Computed values

When Y2Fe7 (R-3m, no. 166) is calculated with r2SCAN, the energy above hull is 26 meV/atom, the cohesive energy is 4.53 eV/atom, the states at Fermi level is 0.65 per eV per atom, the unenhanced Sommerfeld coefficient is 13.77 mJ/(mol K²) and the density is 6.77 g/cm³.
We ran r2SCAN on Y3Co4 (Immm) and found that its energy above hull is 22 meV/atom, its cohesive energy is 4.57 eV/atom, its states at Fermi level is 0.23 per eV per atom, its unenhanced Sommerfeld coefficient is 3.85 mJ/(mol K²) and its density is 6.16 g/cm³.
When Sc4NiIrCu2 (R-3m, no. 166) is calculated with r2SCAN, the energy above hull is 6 meV/atom, the cohesive energy is 5.01 eV/atom, the states at Fermi level is 0.57 per eV per atom, the unenhanced Sommerfeld coefficient is 10.72 mJ/(mol K²), the density is 7.01 g/cm³ and the formation energy with spin-orbit coupling is -0.549 eV/atom.
When 6H-perovskite Ba3TmRu2O9 is calculated with r2SCAN, the isochoric heat capacity (50 K) is 72 J/(mol K), the isochoric heat capacity (100 K) is 158 J/(mol K), the isochoric heat capacity (200 K) is 258 J/(mol K), the isochoric heat capacity (298 K) is 306 J/(mol K), the isochoric heat capacity (600 K) is 354 J/(mol K) and the isochoric heat capacity (1000 K) is 366 J/(mol K).
We ran PBEsol+DMFT on V7Ru (I4/mmm, no. 139) and found that its electronic heat capacity coefficient γ is 27.736 mJ/(mol K²).
When Ti3NiO (Cmcm, no. 63) is calculated with r2SCAN, the energy above hull is 19 meV/atom, the cohesive energy is 5.69 eV/atom, the states at Fermi level is 0.72 per eV per atom, the unenhanced Sommerfeld coefficient is 8.50 mJ/(mol K²) and the density is 5.75 g/cm³.
When PtCuZn (Imm2) is calculated with r2SCAN, the energy above hull is 68 meV/atom, the cohesive energy is 4.05 eV/atom, the states at Fermi level is 0.29 per eV per atom, the unenhanced Sommerfeld coefficient is 2.04 mJ/(mol K²), the density is 13.33 g/cm³ and the formation energy with spin-orbit coupling is -0.345 eV/atom.
We ran PBEsol+DMFT on cubic LaCuO3 and found that its electronic heat capacity coefficient γ is 3.290 mJ/(mol K²).